First-principles data

| Formula | Space group | Functional | Remark | Total magnetic moment [μB/formula unit] |
|---|---|---|---|---|
| cubic MnGa | No. 221 | WC | another spin order may be lower | 1.8 |
| tetragonal Ag2BeSiS4 | No. 82 | r²SCAN | - | 0.00 |
| Y2Sc2Ga2O | I4/mmm | r²SCAN | - | 0.00 |
| MoFe4Au | F-43m | HSE06 | doubtful; another spin order may be lower | 8.90 |
| monoclinic Pb2NiNb2O8 | No. 11 | PBE+U | another spin order may be lower | 2.00 |
| triclinic ZnB4Sb3 | No. 2 | r²SCAN+rVV10 | - | 0.00 |
| ScVIr6B | F-43m | PBE | - | 0.45 |
| Ba4CdSb3O12 | Im-3m | PBEsol | - | 0.00 |
| tetragonal Gd4BiO4Br | No. 131 | r²SCAN | - | 0.00 |
| Ba2NiTeO6 | P-3m1 | r²SCAN+U | - | 2.0 |
| triclinic Fe9(PO4)8 | No. 2 | r²SCAN+U | - | 6.00 |
| monoclinic K2B2S7 | No. 15 | r²SCAN+rVV10 | - | 0.00 |
| YbIrGe | Pnma | r²SCAN | - | 0.00 |
| orthorhombic TiVO4 | No. 65 | LDA | - | 0.97 |
| tetragonal potassium nickel trifluoride | No. 140 | HSE06 | not the ground state | 2.0 |
| tetragonal Ba4SbAsO | No. 107 | r²SCAN | - | 0.00 |
| NaSn2S4 | R-3m | r²SCAN | - | 0.00 |
| tetragonal GdLiAl3 | No. 107 | PBEsol | another spin order may be lower | 7.05 |
| cubic LaAuPb | No. 216 | r²SCANh | - | 0.00 |
| monoclinic LiCr2O4 | No. 12 | PBE+U | the magnetic order is undecided | 5.00 |
| tetragonal Tl2MnSiSe4 | No. 121 | PBEsol+SOC | not the ground state | 5.00 |
| monoclinic Ca2CrTaO6 | No. 12 | HSE06 | other calculations of this phase find no net moment | 3.0 |
| tetragonal Sr2Rh4NiBi3 | No. 115 | PBEsol | another spin order may be lower | 0.61 |
| monoclinic RbBa3(N3)Te3 | No. 10 | r²SCAN | - | 0.00 |